Calculated properties

## vacancy-ordered double perovskite Rb2SnBr6 [Fm-3m], electrons
r²SCAN+SOC results
highest power factor over relaxation time (300 K): 2.3 ×10¹⁰ W/(m K² s)
highest power factor over relaxation time (600 K): 6.4 ×10¹⁰ W/(m K² s)
highest power factor over relaxation time (900 K): 11 ×10¹⁰ W/(m K² s)

## ZnCd5Te6 [R3]
DFT (PBEsol) results
remark: doubtful
static permittivity: 11

## Ca3NbN3 [#63]
GW (G₀W₀@r²SCAN) results
calculated band gap: 1.4 eV

## Ti3P [#86], partner: sapphire(0001), face: (1 0 0)
a learned potential, on a structure that it relaxed and DFT didn't results
work of adhesion to sapphire(0001) by a learned potential, on a structure that it relaxed and DFT didn't: 1.63 J/m²
wetting ratio with sapphire(0001) by a learned potential, on a structure that it relaxed and DFT didn't: 0.33
energy of the interface with sapphire(0001) by a learned potential, on a structure that it relaxed and DFT didn't: 2.77 J/m²

## HfZr3O [#221]
r2SCAN meta-GGA results
reflectance (450 nm): 62 %
reflectance (550 nm): 65 %
reflectance (633 nm): 59 %
reflectance (650 nm): 58 %

## Ag3Sn2Si3P6 [#217]
r2SCAN meta-GGA results
bulk modulus: 76 GPa

## Cu2ZnGeTe4 [#40]
r2SCAN meta-GGA results
density: 5.860 g/cm³
mean distance to the nearest neighbour: 2.569 Å
lattice constant a: 8.513 Å
lattice constant b: 8.562 Å
lattice constant c: 12.06 Å
measured: Cu2ZnGeTe4 (stannite, I-42m): density 6.067 g/cm³ (300 K, X-ray)

## Ti5In2Bi [#139]
r2SCAN meta-GGA results
mean Bader basin volume (Ti): 14.7 Å³
mean Bader basin volume (In): 24.4 Å³
mean Bader basin volume (Bi): 29.6 Å³

## CdZn5SSe5 [#6]
DFT (PBEsol) results
calculated smallest direct gap: 1.095 eV

## HfSSe [#186], +1.5% uniaxial strain along [1-100], other dimensions held
GW (G₀W₀@r²SCAN) results
calculated smallest direct gap: 2.593 eV

## Zr2Se3 [#12]
r2SCAN meta-GGA results
energy of formation: -1.6 eV/atom

## Sr3SnOS4 [#62]
r2SCAN meta-GGA results
net moment: 0.0 μB/atom

## Al4Se3SH4 [#1]
optB88-vdW results
remark: doubtful: the cell and its end members may not have kept one structure
energy of mixing from AlSeH and AlSH in the P1 structure: 4.087 meV/atom

## hexagonal GdInO3(10-10)/cubic GaN(100) junction
r²SCAN+rVV10 results
work of separation: 3.06 J/m²
shortest distance across: 1.80 Å
interface dipole: -0.255 eV

## (010)-oriented UTe4Br5 surface [#2], outermost layer Br, subsurface Br and Te
r²SCAN+rVV10 results
moment within spheres of topmost atoms (U): 1.94 μB

## Mg2ZnSeS2 [#36]
r2SCAN meta-GGA results
net moment: 0.0 μB/atom

## W2CuGa [#47]
DFT (PBEsol) results
remark: doubtful
mean Fermi velocity: 5.349 10⁵ m/s

## CaTiSiO5 [#15]
RPBE results
bulk modulus: 112 GPa
measured: bulk modulus 131.4 GPa (titanite A2/a, isothermal, high-pressure A2/a phase, fit to data above 3.6 GPa, K' fixed at 4, high-pressure X-ray diffraction)

## CeZnB5O10 [#14]
r²SCAN+U results
mean Bader charge (Ce): 2.27 e
mean Bader charge (Zn): 1.43 e
mean Bader charge (B): 2.43 e
mean Bader charge (O): -1.59 e

## Ga3AlPAs3 [#25]
MS2 results
calculated smallest direct gap: 1.467 eV

## PbSnO4 [#65]
r²SCAN shifted to the HSE06 gap results
refractive index at 589 nm (along a): 2.43
refractive index at 589 nm (along b): 2.53
refractive index at 589 nm (along c): 2.36

## NaCuMnSe2 [#156]
r2SCAN meta-GGA results
vibrational free energy (50 K): 24 meV/atom
vibrational free energy (100 K): 19 meV/atom
vibrational free energy (200 K): -5 meV/atom
vibrational free energy (298 K): -41 meV/atom
vibrational free energy (600 K): -193 meV/atom
vibrational free energy (1000 K): -454 meV/atom

## Mn3Ni2Be20Al5 [#5]
r2SCAN meta-GGA results
density: 3.59 g/cm³
energy above competing phases: -18 meV/atom
cohesive energy: 4.02 eV/atom
states at Fermi level: 0.28 per eV per atom

## CsHg2Br5 [#11]
r²SCAN+rVV10 results
rms displacement at 298 K (Br, a): 0.189 Å
rms displacement at 298 K (Br, b): 0.180 Å
rms displacement at 298 K (Br, c): 0.200 Å